First-principles data

Compound, Space group, System, Theory, Remark, Result
CuCrZrS₄, P2/m, -, r²SCAN, -, Néel point 63 K; T_MFA 109 K; Weiss constant θ 39 K; magnon bandwidth 35 meV; maximum spin wave speed c_max 4.8 km/s; magnon velocity (minimum) 2.7 km/s
chalcopyrite CuBS₂, -, +0.8% biaxial strain in the (100) plane, PBEsol, -, CBM effective mass 0.44 m_0
γ-Ca2SiO4, Pnma, "La on Ca's site, site 4c at 0.22 0.25 0.49", r²SCAN with HSE06 band edges, further charges may be stable, no. of unpaired e⁻ (charge +1) 0.00; no. of unpaired e⁻ (charge 0) 1
Sr2YTaO6, C2/m, -, r²SCAN, -, bulk elastic modulus 150 GPa
Sr3AlO4F, I4/mcm, -, r²SCAN, -, conduction-band Fröhlich electron–phonon coupling constant 2.85; polaron binding energy for electrons 145 meV; electron polaron mass 0.76 m_0; hole–LO-phonon Fröhlich coupling α_h 6.65; ⟨ħω_LO⟩ 49 meV
Li5NI2, Immm, -, HSE06, -, theoretical min. direct gap 3.59 eV; theoretical SOC-corrected band gap 3.48 eV; theoretical minimum direct band gap with spin-orbit coupling 3.58 eV
"crystalline Al₃Ti gate electrode on a-HfSiO₄, interfacial oxygen 7 nm⁻²", -, -, r²SCAN with HSE06 band edges, a learned potential made the glass; doubtful, barrier height Φ_Bp 5.005 eV
SrAgGe₃ (100), I4mm, 6.8 Å film, PBEsol, doubtful, electronic density of states near the Fermi level (within about 0.2 eV) 0.411 states/eV per atom
CuSbOSe, Pmc2₁, -, r²SCAN, -, E_form -0.65 eV/atom
Bi₂ZnO₄, C2/m, hole carriers, r²SCAN + spin-orbit coupling, -, "Seebeck coefficient (1e+18 cm⁻³ doping, 600 K) 644 μV K⁻¹; Seebeck coefficient (1e+19 cm⁻³ doping, 600 K) 446 μV K⁻¹; Seebeck coefficient (1e+20 cm⁻³ doping, 600 K) 256 μV K⁻¹; Seebeck coefficient (1e+21 cm⁻³ doping, 600 K) 116 μV K⁻¹"
EuAgAs, P6₃/mmc, -, r²SCAN, -, avg. Bader charge (Eu) 1.38 e; avg. Bader charge (Ag) -0.25 e; avg. Bader charge (As) -1.12 e
SnBi2Se2Te2, R3m, +0.8% biaxial strain in the (0001) plane, vdW-DF-cx, -, E_strain 0.896 meV atom⁻¹; avg. in-plane stress (+ = tension) 0.541 GPa